Task: estimate the r2SCAN result for Ru<sub>2</sub>SrSe<sub>6</sub> in P-31m.
Answer: volume of the conventional unit cell (9 atoms) 205.5 Å³

Task: estimate the r2SCAN+D4 result for NaK<sub>3</sub>Cs<sub>2</sub>H<sub>4</sub>Cl<sub>2</sub> in C2.
Answer: volume of the conventional unit cell 722.8 Å³ and number of formula units Z 2